WC predicts that theta-TaN in P-6m2, No. 187 has a density of electronic states g(E) within roughly 0.4 eV on either side of the Fermi level of 0.062 states/eV per atom.